Computed values

| Crystal | Space group | System | Method | Remark | Transition level above valence band (0/-1) [eV] | Transition level below conduction band (0/-1) [eV] |
|---|---|---|---|---|---|---|
| Sc2SeS2 | Immm | Mg substitutional on Sc (Mg_{Sc}) | r2SCAN with HSE06 band edges | further charges may be stable | 0.19 | 1.93 |